With r2SCAN+rVV10 shifted to the HSE06 gap, we obtain for KPaTe2Cl (No. 11) a refractive index n along [100] at λ = 589 nm of 2.13, an index of refraction at 589 nm for light polarized perpendicular to the ab-plane of 2.31 and an index of refraction along b at a wavelength of 589 nm of 2.52. Calculations on BaSrCrNbO6 (No. 216) (ferromagnetic (001) sheets with alternating magnetization) with DFT-PBEsol yield a net magnetic moment μ of 0.00 Bohr magnetons per atom. With r2SCAN+rVV10 with HSE06 band edges, we obtain for S on Se's site in GaSe2 (P1) (site 1a at 0.84 0.42 0.97, in the growth that favours it most) an E_form (EF at midgap) of 0.06 eV. Calculations on LaSbO4 (C2/c) (at 600 K) with DFT (r2SCAN) yield a 100 × F_cubic/F_harmonic at classical thermal displacements of 20, a % of heat-carrying phonon scattering from 4ph processes of 7 and a percent of lattice heat conduction due to interband phonon tunneling of 13. Calculations on La2C2Te (C2/c) with Boltzmann equation in r2SCAN yield an off-diagonal share of the lattice thermal conductivity at room temperature from r2SCAN Boltzmann transport of 3.74 % and a mean relative spectral width of the phonon modes at room temperature from Boltzmann transport theory at the r²SCAN level of 2.39 %. Calculations on Fe5Sn (No. 164) with DFT (r2SCAN) yield a B0 of 147 GPa. Calculations on magnesium scandium sulfide thiospinel(100) surface with r2SCAN+rVV10 yield a surface energy σ of 0.76 J m⁻². With r2SCAN+rVV10 shifted to the HSE06 gap, we obtain for BaAg2SiSe2S2 (No. 5) a zero-frequency electronic refractive index of 2.47, a high-frequency dielectric constant of 6.11, a refractive index at 589 nm of 2.64, a zero-frequency electronic birefringence Δn(0) of 0.147, a birefringence Δn at 589 nm of 0.182 and a direct absorption onset at α = 1 μm⁻¹ of 2.88 eV. Calculations on P21/m HfTe3(001) on Pm-3m SrTiO3(100) with r2SCAN+rVV10 yield a shortest interatomic distance across the interface of 3.22 Å and a potential step due to the interface dipole of -0.464 eV. Calculations on a fluorine-for-oxygen substitution in ordered PbZr0.5Ti0.5O3 (No. 99) (site 1b, x/a = 0.5, y/b = 0.5, z/c = 0.85) with r2SCAN with HSE06 band edges (remark: further charges may be stable) yield a number of unpaired electrons in the +1 charge state of 0.00 and a number of unpaired electrons in the 0 charge state of 1. With DFT (r2SCAN), we obtain for NiCrO4 (nickel chromate) (No. 63) a volumetric mass density of 4.27 g/cc, an energy above the convex hull of competing phases of -91 meV per atom and an energy of cohesion of 4.90 eV/atom. With r2SCAN with HSE06 band edges, we obtain for a magnesium-for-gallium substitution in GaAl2P3 (No. 9) (under the most favorable growth conditions for the defect) an E_form (EF at midgap) of 0.66 eV. Calculations on AgCd2PuO6 (No. 146) with r2SCAN+U yield an energy above the convex hull of 129 meV per atom and a volumetric mass density of 7.99 g/cc. Calculations on K3TbGe3O8(OH)2 (Pnma) with DFT (r2SCAN) yield a mean atoms-in-molecules (AIM) charge on K of 0.88 e, a mean atoms-in-molecules (AIM) charge on Tb of 2.27 e, a mean atoms-in-molecules (AIM) charge on Ge of 2.43 e, a mean atoms-in-molecules (AIM) charge on O of -1.35 e and a mean atoms-in-molecules (AIM) charge on H of 0.62 e. Calculations on BaIrZn2In (No. 123) with DFT (r2SCAN) yield a B0 of 74 GPa. Calculations on Tl2PuBrCl4 (R-3m) with r2SCAN+rVV10 yield an average atomic basin volume of thallium from Bader analysis of 32.9 Å^3, an average atomic basin volume of plutonium from Bader analysis of 19.9 Å^3, an average atomic basin volume of bromine from Bader analysis of 39.0 Å^3 and an average atomic basin volume of chlorine from Bader analysis of 29.8 Å^3. Calculations on the aluminum-yttrium pair (Al_Ge–Y_Ge) in alpha-quartz germanium dioxide with PBE0 (remark: Al_Ge–Y_Ge can rearrange into a lower defect; Y_Ge can rearrange into a lower defect) yield a pairing energy ((Al_Ge-Y_Ge) (q = 0) from Al_Ge (q = 0) + Y_Ge (q = 0), positive means attraction) of 1.81 eV, a pairing energy ((Al_Ge-Y_Ge) (q = -1) from Al_Ge (q = -1) + Y_Ge (q = 0), positive means attraction) of 0.45 eV and a pairing energy ((Al_Ge-Y_Ge) (q = -2) from Al_Ge (q = -1) + Y_Ge (q = -1), positive means attraction) of -0.84 eV. Calculations on SrNp(PO4)2 (No. 64) with r2SCAN shifted to the HSE06 gap yield a zero-frequency electronic refractive index of 1.75, a high-frequency dielectric constant of 3.07, a refractive index at 589 nm of 1.78, a zero-frequency electronic birefringence Δn(0) of 0.040, a birefringence Δn at 589 nm of 0.042 and an Abbe number Vd of 43. Calculations on In6AsSb5 (No. 156) with DFT-PBEsol yield a volumetric mass density of 5.661 g/cc, a mean nearest-neighbor separation of 2.774 Å, a cell parameter a of 4.564 Å, a unit-cell edge length c of 22.32 Å and an average In-site bond length (4 nearest neighbors) of 2.794 Å. With HSE06+D3, we obtain for Tl2H2TeSe (No. 2) a volume of 28.6 Å³ per atom. Calculations on YPt4Ga (No. 63) with DFT (r2SCAN) yield a mean atoms-in-molecules (AIM) charge on Y of 1.87 e, a mean atoms-in-molecules (AIM) charge on Pt of -0.66 e and a mean atoms-in-molecules (AIM) charge on Ga of 0.77 e. Calculations on TmMn12 (No. 119) with DFT (r2SCAN) yield a net moment of the non-4f electrons of 0.00 μB per formula unit. Calculations on a hafnium-for-yttrium substitution in YScPt (No. 157) (site fraction 1/9) with OFR2 yield a DOS near EF (about ±0.4 eV) of 0.935 states/eV per atom. With DFT (r2SCAN), we obtain for TaNbO2N2 (C2/m) (at 600 K) a 100 × F_cubic/F_harmonic at classical thermal displacements of 19, a % of heat-carrying phonon scattering from 4ph processes of 14 and a percent of lattice heat conduction due to interband phonon tunneling of 17.